We ran GGA-PBEsol on MgZrPdAl (F-43m) and found that its elastic constant C44 is 69.11 GPa, its Drude plasma energy (mean over directions) is 4.494 eV, its resistivity times mean free path, ρλ (mean over directions) is 13.78 10⁻¹⁶ Ω m² and its Poisson's ratio (Hill average) is 0.356.

When ZnH₁₂TeO₉ (R3) is calculated with MACE-MPA-0 (machine-learned potential), the elastic constant C44 is 9.60 GPa, the Poisson's ratio (Hill average) is 0.284, the longitudinal speed of sound in a polycrystal is 4.275 km/s, the transverse speed of sound in a polycrystal is 2.348 km/s and the elastic Debye temperature is 372.0 K.

We ran MACE-MPA-0 (machine-learned potential) on Hf₃RhCo₂Al₃ (P-62m) and found that its elastic constant C44 is 93.21 GPa, its Poisson's ratio (Hill average) is 0.349, its longitudinal speed of sound in a polycrystal is 4.866 km/s, its transverse speed of sound in a polycrystal is 2.344 km/s and its elastic Debye temperature is 311.1 K.

When BaBiAsO₆ (P312) is calculated with MACE-MPA-0 (machine-learned potential), the elastic constant C44 is 27.31 GPa, the Poisson's ratio (Hill average) is 0.319, the longitudinal speed of sound in a polycrystal is 4.610 km/s, the transverse speed of sound in a polycrystal is 2.378 km/s and the elastic Debye temperature is 313.1 K.

We ran SevenNet-0 (machine-learned potential) on HoSb₂O₄Cl (P4/mmm) and found that its elastic constant C44 is 12.66 GPa, its Poisson's ratio (Hill average) is 0.316, its longitudinal speed of sound in a polycrystal is 4.128 km/s, its transverse speed of sound in a polycrystal is 2.141 km/s and its elastic Debye temperature is 283.5 K.

In the lab, Rh0.75Ru0.25 (alloy, Fm-3m) shows a Debye temperature of 396.9 K (calorimetric, from 1.4 to 4.2 K data, low-temperature specific heat). We ran PET-MAD-S 1.6 (machine-learned potential) on RuRh₃ (I4/mmm) and found that its elastic constant C44 is 197.2 GPa, its Poisson's ratio (Hill average) is 0.242, its longitudinal speed of sound in a polycrystal is 6.098 km/s, its transverse speed of sound in a polycrystal is 3.556 km/s and its elastic Debye temperature is 492.2 K.

When Pd4GeSi (P4/mmm) is calculated with HSE06, the elastic constant C44 is 33.88 GPa, the Poisson's ratio (Hill average) is 0.383, the longitudinal speed of sound in a polycrystal is 4.841 km/s, the transverse speed of sound in a polycrystal is 2.111 km/s and the elastic Debye temperature is 282.7 K.

When HfZrMo2Si2 (I4mm) is calculated with PET-MAD-S 1.6 (machine-learned potential), the elastic constant C44 is 92.22 GPa and the Poisson's ratio (Hill average) is 0.328.

We ran PET-OMat-S (machine-learned potential) on Ca2CdP2 (P3m1) and found that its elastic constant C44 is 35.63 GPa, its Poisson's ratio (Hill average) is 0.262, its longitudinal speed of sound in a polycrystal is 4.914 km/s, its transverse speed of sound in a polycrystal is 2.792 km/s and its elastic Debye temperature is 318.2 K.

We ran MACE-MPA-0 (machine-learned potential) on BaCaPH (P63mc) and found that its elastic constant C44 is 27.17 GPa, its Poisson's ratio (Hill average) is 0.271, its longitudinal speed of sound in a polycrystal is 4.463 km/s, its transverse speed of sound in a polycrystal is 2.501 km/s and its elastic Debye temperature is 277.6 K.

When ordered GaP₀.₂As₀.₆Sb₀.₂ (R3m) is calculated with PET-OMat-S+D3(BJ) (machine-learned potential), the elastic constant C44 is 33.43 GPa, the Poisson's ratio (Hill average) is 0.251, the Vickers hardness (empirical estimate) is 5.708 GPa, the longitudinal speed of sound in a polycrystal is 4.706 km/s, the transverse speed of sound in a polycrystal is 2.714 km/s and the elastic Debye temperature is 313.2 K.

When Pb₃Hg₂SeTe₄ (R-3m) is calculated with GGA-PBEsol, the elastic constant C44 is 10.50 GPa, the Poisson's ratio (Hill average) is 0.396, the longitudinal speed of sound in a polycrystal is 2.703 km/s, the transverse speed of sound in a polycrystal is 1.123 km/s and the elastic Debye temperature is 122.1 K.

When ordered In₀.₂Ga₀.₈As (R3m) is calculated with PET-OMat-S (machine-learned potential), the elastic constant C44 is 29.86 GPa, the Poisson's ratio (Hill average) is 0.250, the Vickers hardness (empirical estimate) is 5.049 GPa, the longitudinal speed of sound in a polycrystal is 4.435 km/s, the transverse speed of sound in a polycrystal is 2.559 km/s and the elastic Debye temperature is 289.3 K.

We ran MACE-MPA-0 (machine-learned potential) on BaSr₂ZrAl₂O₉ (P-3m1) and found that its elastic constant C44 is 68.89 GPa, its highest zone-centre vibration of the computed cell is 704.4 cm⁻¹, its energy of mixing from Sr3ZrAl2O9 and Ba3ZrAl2O9 in the P-3m1 structure is 7.036 meV/atom, its Poisson's ratio (Hill average) is 0.300, its longitudinal speed of sound in a polycrystal is 6.686 km/s and its transverse speed of sound in a polycrystal is 3.574 km/s.

When BaGeP (P-6m2) is calculated with PET-MAD-S 1.6 (machine-learned potential), the elastic constant C44 is 30.88 GPa and the Poisson's ratio (Hill average) is 0.386.